rhombohedral magnesium cyanamide (MgCN$_{2}$) (#166) by LDA → volume of the conventional unit cell (hexagonal axes) 124.9 Å³, number of atoms in the cell 12, volume per atom 10.41 Å³
Ag2HgSnTe2Se2 (#5) by r2SCAN+rVV10 → unit cell volume 482.6 Å³, number of atoms in the cell 16
Hf3RhO (Cmcm) by r²SCAN → cell volume (Z = 4) 324.6 Å³, volume per atom 16.23 Å³
tetragonal KCuTe$_{2}$ (#127) by r2SCAN+rVV10 → unit cell volume 247.4 Å³, number of atoms in the cell 8
V3MoRu2 (Cmmm) by r²SCAN → unit cell volume (24 atoms) 326.9 Å³
tetragonal Tl$_{4}$In$_{3}$GaSe$_{8}$ (#111) by GGA-PBEsol → cell volume V (16 atoms) 427.6 Å³, volume per atom 26.72 Å³
hexagonal Sc$_{3}$SnP$_{2}$ (#194) by HISS → unit cell volume (12 atoms) 247.2 Å³
L-antimony(III) oxyfluoride by r2SCAN+D4 → unit cell volume 196.6 Å³, number of atoms in the cell 12
orthorhombic In$_{4}$AlP$_{4}$Sb (#44) by r²SCAN → cell volume V 524.8 Å³, number of formula units Z 2
chrysoberyl (beryllium aluminate) by r²SCAN → conventional cell volume (Z = 4) 227.6 Å³
KBiZnSe3 (P21/m) by r2SCAN+rVV10 → unit-cell volume 351.4 Å³, number of formula units Z 2
orthorhombic ZrPtSi$_{4}$ (#38) by GGA-PBEsol → unit-cell volume 182.6 Å³, number of formula units Z 2